1. Ti3AlP4 (P3m1): r2SCAN+rVV10 unit cell volume (Z = 10) 1323 Å³, volume per atom 16.54 Å³
2. MgHgPb2P4 (magnesium mercury lead phosphide) (I-4, tetragonal): HISS+SOC conventional cell volume 412.6 Å³, number of formula units Z 2
3. MgSi5P2 (P-4m2, tetragonal): r2SCAN volume of the conventional unit cell 164.8 Å³, number of atoms in the cell 8, volume per atom 20.60 Å³
4. C10H28ClN5O11S (C2, monoclinic): r2SCAN+rVV10 conventional cell volume 939.7 Å³, number of formula units Z 2, volume per atom 8.390 Å³